MnPtZn2 in Pmmn was studied in r²SCAN+DMFT at 600 K with a fixed double counting, where its resistivity change with the assumed scattering rate scaled by 0.1 equals 3 %, its DMFT-calculated S²/ρ in the PM phase at 600 K equals 1.1 μW/(cm K²) and its DMFT electronic thermal conductivity κ_e at 600 K equals 9.8 W m-1 K-1.